1. SrCu2GeSe4 (Ama2), V_Se, 4b site (0.25, 0.39, 0.26), under growth conditions most favorable to the defect: r2SCAN with HSE06 band edges (remark: further charges may be stable) formation energy with Fermi level in mid gap 1.24 eV
2. AgCuZrS3 (Cmcm): DFT (r2SCAN) (remark: has imaginary modes) most imaginary phonon frequency -26 cm-1, highest phonon frequency 340 cm-1, highest longitudinal phonon frequency at gamma 334 cm-1
3. YScAg2 (P4/mmm): DFT (r2SCAN) width of hyperbolic range 0.00 eV, mean interband ε2 from 800 to 2500 nm 28
4. CaPt3O6 (Immm): DFT (r2SCAN) formation energy -1.1 eV per atom
5. BaThBr6 (Pmma), Ba_i, growth conditions most conducive to defect formation: r2SCAN+rVV10 with HSE06 band edges (remark: further charges may be stable) formation energy with Fermi level in mid gap 0.27 eV
6. Ir3Ni7 (C2/m), neutral V_Ni (site 2 of 4), iridium-rich, 30 atoms/cell: mBEEF (remark: doubtful: it includes the strain energy of another functional's geometry) formation energy 2.0 eV
7. Th2B2C3 (Pnnm), free carriers (electrons): r2SCAN+SOC (remark: The undoped crystal's own electrons and holes change the coefficient by 10 μV/K or more up to 10²¹ per cm³ at 300 K, up to 10²¹ at 600 K and up to 10²¹ at 900 K, and the second set's often at heavier doping and lower temperature too. Those values hang on the overlap, and on giving electrons and holes the same relaxation time. r2SCAN can close a real gap. HSE06 gives these bands no gap) highest power factor over relaxation time (300 K) 5.8 ×10¹⁰ W/(m K² s), highest power factor over relaxation time (600 K) 16 ×10¹⁰ W/(m K² s), highest power factor over relaxation time (900 K) 25 ×10¹⁰ W/(m K² s)
8. RbBaAsI6 (P312): r2SCAN+rVV10 field gradient Vzz (I) 47.9 ×10²¹ V/m², field gradient's asymmetry (I) 0.25, quadrupole coupling size (I) 797 MHz, highest NQR line (I) 236 MHz
9. La6AuSn2 (P-62m): DFT (r2SCAN) formation energy -0.7 eV per atom
10. MnIn2AlS6 (C2/c): DFT (r2SCAN) gap slope with pressure 0.3 meV/GPa, calculated gap slope with log volume -0.02 eV, calculated least direct gap slope with log volume 0.32 eV, log moment slope with log volume 0.38, hydrostatic bulk modulus 69.1 GPa
11. hexagonal LiPd(10-11)/tetragonal Sn(101) interface, coincidence cell 4: r2SCAN+rVV10 work of separation 1.88 J/m², shortest distance across 2.59 Å, contact potential -0.415 eV
12. RbLiTeBr4Cl2 (C2): DFT (r2SCAN) (remark: without LO-TO splitting) highest zone-center phonon 278 cm⁻¹
13. Mg3CdO4 (Cmmm): DFT (r2SCAN) electron density of states mass 0.31 m_e, effective density of conduction states at 300 K 4.4e+18 per cm³, distance to the next conduction band 3.80 eV, hole mass 1.3 m_e, hole density of states mass 5.0 m_e, effective density of valence states at 300 K 2.8e+20 per cm³
14. SrNi(SO4)2 (R-3): r2SCAN+U isochoric specific heat at 298 K 0.580 J/(g K)
15. La6Ga2ON (Fm-3m): r2SCAN+rVV10 field gradient Vzz (La) -20.2 ×10²¹ V/m², field gradient's asymmetry (La) 0.00, quadrupole coupling size (La) 100 MHz, highest NQR line (La) 21.5 MHz, field gradient Vzz (Ga) 0.00 ×10²¹ V/m², field gradient Vzz (O) 0.00 ×10²¹ V/m²
16. CdZr3 (I4/mmm): DFT (r2SCAN) formation energy -0.1 eV per atom
17. Sr4Zr3TiO12 (P-1): DFT (r2SCAN) nearest neighbours (Ti–O) 1.99 Å, nearest neighbours (Zr–O) 2.06 Å, nearest neighbours (Sr–O) 2.51 Å
18. PbUO4 (Pbcm), free carriers (electrons): HSE06+SOC Seebeck coefficient at 900 K (doping 1e+18 per cm³) -803 μV/K, Seebeck coefficient at 900 K (doping 1e+19 per cm³) -605 μV/K, Seebeck coefficient at 900 K (doping 1e+20 per cm³) -406 μV/K, Seebeck coefficient at 900 K (doping 1e+21 per cm³) -209 μV/K
19. beta-Si3N4, Au_Si, growth conditions most conducive to defect formation: r2SCAN with HSE06 band edges formation energy with Fermi level at valence band top (charge +1) 8.41 eV, formation energy with Fermi level at valence band top (charge 0) 9.09 eV, formation energy with Fermi level at valence band top (charge -1) 10.66 eV, formation energy with Fermi level at valence band top (charge -2) 13.27 eV, formation energy with Fermi level at valence band top (charge -3) 16.65 eV
20. ZnHfN2 (I-42d), hole carriers: HSE06+SOC Seebeck coefficient at 900 K (doping 1e+18 per cm³) 840 μV/K, Seebeck coefficient at 900 K (doping 1e+19 per cm³) 641 μV/K, Seebeck coefficient at 900 K (doping 1e+20 per cm³) 443 μV/K, Seebeck coefficient at 900 K (doping 1e+21 per cm³) 246 μV/K
21. LiAuGa (P-6m2): DFT (r2SCAN) calculated band gap 0.0 eV
22. YHgPb2 (P4/mmm): DFT (r2SCAN) interband ε2 (0.5 eV) 91, interband ε2 (0.75 eV) 40, interband ε2 (1 eV) 33, interband ε2 (1.25 eV) 25, interband ε2 (1.5 eV) 23, interband ε2 (2 eV) 19
23. hexagonal Pd2Ge (P-62m): DFT (r2SCAN) interband ε2 (0.5 eV) 27, interband ε2 (0.75 eV) 17, interband ε2 (1 eV) 17, interband ε2 (1.25 eV) 22, interband ε2 (1.5 eV) 22, interband ε2 (2 eV) 25
24. karelianite (V2O3): r2SCAN+U isotropic shear modulus 97.6 GPa, isotropic Young's modulus 255 GPa, isotropic Poisson's ratio 0.304; vs lab value: shear modulus = 81.2 GPa (α-Al2O3 type (trigonal), single crystal, 298 K, Hill average, ultrasonic pulse), Poisson's ratio = 0.294 (α-Al2O3 type (trigonal), single crystal, 298 K, Hill average, ultrasonic pulse)